Simulation summary

Calculations on Cd3AlGa2Bi3Te3 (Cc) with r2SCANh (remark: doubtful: it includes the strain energy of another functional's geometry) yield an energy relative to the Cm ordering with 67% unlike pairs of -0.185 meV per atom.